Computed values

Sc-Cu-Au compound Sc3Cu2Au (space group P-3m1) | r2SCAN meta-GGA | Sc-3d N(EF) per eV per Sc atom: 0.74 | Cu-3d N(EF) per eV per Cu atom: 0.11 | Au-5d N(EF) per eV per Au atom: 0.084